{"compound": "VTc4Si3", "space_group": "I4/mcm", "method": "DFT-r2SCAN", "conventional cell volume [Å³]": 418.9, "number of atoms in the cell": 32, "volume per atom [Å³]": 13.09}
{"compound": "Cu3SbSe4", "space_group": "I-42m", "method": "DFT-HSE06", "conventional cell volume (Z = 2) [Å³]": 367.0}
{"compound": "MnRu16Si15", "space_group": "Fm-3m", "method": "DFT-r2SCAN", "conventional cell volume [Å³]": 1588, "number of atoms in the cell": 128, "volume per atom [Å³]": 12.41}
{"compound": "CsIrSe2", "space_group": "P63/mmc", "method": "DFT-HSE06", "conventional cell volume [Å³]": 201.6, "number of formula units Z": 2}
{"compound": "Sn3Se5S", "space_group": "R3", "method": "PBE+D3(BJ)", "conventional cell volume (hexagonal axes) [Å³]": 674.1, "number of atoms in the cell": 27}
{"compound": "ordered W0.75Mo0.25O3", "space_group": "P4", "method": "DFT-PBEsol", "conventional cell volume [Å³]": 216.4, "number of atoms in the cell": 16}
{"compound": "Ni", "space_group": "Fm-3m", "method": "DFT-PBEsol", "conventional cell volume (4 atoms) [Å³]": 41.47, "volume per atom [Å³]": 10.37}
{"compound": "V2ZnSn2", "space_group": "I4/mmm", "method": "DFT-r2SCAN", "conventional cell volume (10 atoms) [Å³]": 177.6, "volume per atom [Å³]": 17.76}
{"compound": "ScInN2", "space_group": "C2/m", "method": "SevenNet-0 (machine-learned potential)", "conventional cell volume [Å³]": 196.2, "number of formula units Z": 4}
{"compound": "Co2FeGa", "space_group": "P4/mmm", "method": "DFT-r2SCAN", "conventional cell volume [Å³]": 45.92, "number of formula units Z": 1, "volume per atom [Å³]": 11.48}
{"compound": "LiLuS2", "space_group": "R-3m", "method": "DFT-PBEsol", "conventional cell volume (hexagonal axes) [Å³]": 224.4, "number of atoms in the cell": 12, "volume per atom [Å³]": 18.70}
{"compound": "ordered TaMo0.5W1.5", "space_group": "Cmmm", "method": "DFT-PBEsol", "conventional cell volume (12 atoms) [Å³]": 194.0}
{"compound": "Yb3Ag2HgGe3", "space_group": "Imm2", "method": "DFT-r2SCAN", "conventional cell volume [Å³]": 759.7, "number of formula units Z": 4}
{"compound": "ScCoC2", "space_group": "Amm2", "method": "DFT-PBEsol", "conventional cell volume (Z = 2) [Å³]": 81.58, "volume per atom [Å³]": 10.20}
{"compound": "B3 ZnO", "method": "DFT (LDA)", "conventional cell volume (8 atoms) [Å³]": 90.88}
{"compound": "Pt2PdGa", "space_group": "Fmmm", "method": "DFT-r2SCAN", "conventional cell volume (Z = 8) [Å³]": 476.0}